{"compound": "KCuH2O2", "space_group": "C2, No. 5", "method": "DFT (PBEsol)", "volume of the conventional unit cell (Z = 2) [Å³]": 165.3}
{"compound": "cementite-type Fe3B", "method": "DFT (PBEsol)", "unit cell volume [Å³]": 148.2, "number of atoms in the cell": 16}
{"compound": "ordered W0.75Mo0.25STe0.75Se0.25", "space_group": "Pm, No. 6", "method": "rev-vdW-DF2", "unit cell volume [Å³]": 253.6, "number of atoms in the cell": 12}
{"compound": "WOBr3", "space_group": "P42/mnm", "method": "r2SCAN+rVV10", "unit cell volume [Å³]": 491.8, "number of atoms in the cell": 20}
{"compound": "Ba5O4", "space_group": "I4/m, No. 87", "method": "DFT (r2SCAN)", "unit cell volume (Z = 2) [Å³]": 437.6}
{"compound": "Dy2WOsB4", "space_group": "Pmn21", "method": "DFT (PBE)", "unit-cell volume [Å³]": 205.0, "number of atoms in the cell": 16}
{"compound": "CAuClSe", "space_group": "Cmcm, No. 63", "method": "r2SCAN+D3(BJ)", "volume of the unit cell [Å³]": 422.3, "number of atoms in the cell": 16}
{"compound": "SmAgB4O8", "space_group": "P21212, No. 18", "method": "DFT (r2SCAN)", "cell volume V (Z = 2) [Å³]": 319.5, "volume per atom [Å³]": 11.41}
{"compound": "rock-salt SnTe", "space_group": "Fm-3m", "method": "SG4", "cell volume V (Z = 4) [Å³]": 243.8}
{"compound": "CrIrZn4", "space_group": "C2/m", "method": "DFT (r2SCAN)", "remark": "not the ground state", "unit cell volume (Z = 2) [Å³]": 165.4, "volume per atom [Å³]": 13.78}
{"compound": "SrIr2Ge", "space_group": "R-3m, No. 166", "method": "DFT (r2SCAN)", "unit-cell volume (hexagonal axes, Z = 3) [Å³]": 267.6}
{"compound": "Co4PdPt3", "space_group": "I4/mmm, No. 139", "method": "MACE-MPA-0 (machine-learned potential)", "unit cell volume (Z = 2) [Å³]": 215.7}
{"compound": "TlCdInBr6", "space_group": "P312, No. 149", "method": "hybrid DFT (HSE06)", "cell volume V (9 atoms) [Å³]": 323.7, "volume per atom [Å³]": 35.96}
{"compound": "PdCuSn2", "space_group": "P-3m1, No. 164", "method": "DFT (r2SCAN)", "volume of the conventional unit cell (4 atoms) [Å³]": 77.31}
{"compound": "Fe3Rh2Ga", "space_group": "P4/mmm, No. 123", "method": "DFT (r2SCAN)", "conventional cell volume (6 atoms) [Å³]": 77.10}
{"compound": "Sn2ZrS3Te3", "space_group": "P3m1, No. 156", "method": "optB88-vdW", "conventional cell volume [Å³]": 255.6, "number of formula units Z": 1}
{"compound": "ordered Si0.5Ge0.5", "space_group": "Pmma, No. 51", "method": "DFT (LDA)", "volume of the unit cell [Å³]": 83.56, "number of atoms in the cell": 4}
{"compound": "gamma-TiAl", "space_group": "P4/mmm, No. 123", "method": "PBE+D3", "unit cell volume (2 atoms) [Å³]": 31.08}
{"compound": "CaTlO6Cl", "space_group": "P312, No. 149", "method": "r2SCAN+D3(BJ)-ATM", "volume of the conventional unit cell (9 atoms) [Å³]": 113.4}
{"compound": "Cr2Mo3O12", "space_group": "C2/c", "method": "DFT (r2SCAN)", "cell volume (68 atoms) [Å³]": 1127}
{"compound": "In8Te2Se3S3", "space_group": "P3m1", "method": "MACE-MPA-0+D3(BJ) (machine-learned potential)", "conventional cell volume [Å³]": 483.1, "number of formula units Z": 1}
{"compound": "Mg6Ni8ZnCd", "space_group": "Cmmm, No. 65", "method": "MACE-MPA-0 (machine-learned potential)", "remark": "doubtful: it relaxed to a cell whose proportions differ from the given one's by over 8%", "unit-cell volume [Å³]": 448.9, "number of formula units Z": 2, "volume per atom [Å³]": 14.03}
{"compound": "GeSb4Se4", "space_group": "P-3m1", "method": "r2SCANh", "volume of the conventional unit cell [Å³]": 259.9, "number of atoms in the cell": 9}
{"compound": "Co3AsP", "space_group": "P1, No. 1", "method": "r2SCAN+rVV10", "unit cell volume (Z = 3) [Å³]": 181.3}
{"compound": "InGaPSb", "space_group": "Pmm2, No. 25", "method": "DFT (PBEsol)", "unit cell volume [Å³]": 107.4, "number of formula units Z": 1, "volume per atom [Å³]": 26.85}
{"compound": "Hf2ZrCN2", "space_group": "P4/nmm, No. 129", "method": "DFT (r2SCAN)", "conventional cell volume [Å³]": 144.7, "number of atoms in the cell": 12}
{"compound": "Ru7Ni", "space_group": "Pmmm, No. 47", "method": "MACE-MPA-0 (machine-learned potential)", "unit cell volume (8 atoms) [Å³]": 109.3}
{"compound": "Rb2NdPuO6", "space_group": "Fm-3m, No. 225", "method": "DFT (r2SCAN)", "unit cell volume (Z = 4) [Å³]": 668.0}
{"compound": "tetragonal SrZrO3", "space_group": "I4/mcm", "method": "MACE-MPA-0+D3(BJ) (machine-learned potential)", "cell volume V (Z = 4) [Å³]": 283.2}
{"compound": "BaSbS2F", "space_group": "Pc, No. 7", "method": "r2SCAN+rVV10", "unit cell volume [Å³]": 767.7, "number of atoms in the cell": 30}
{"compound": "CaPbZrHfO6", "space_group": "R3m, No. 160", "method": "DFT (r2SCAN)", "volume of the unit cell (hexagonal axes, Z = 3) [Å³]": 426.0, "volume per atom [Å³]": 14.20}
{"compound": "AlN", "space_group": "F-43m", "method": "DFT (r2SCAN)", "unit cell volume [Å³]": 83.31, "number of formula units Z": 4}